Computed values

DFT-r2SCAN run on La2TaVO8 in Cm finished: net magnetic moment μ = 0.00 μB per atom
r2SCAN+rVV10 run on tetragonal Hg(CN)2 in I-42d, no. 122 finished: net magnetic moment μ = 0.00 μB per atom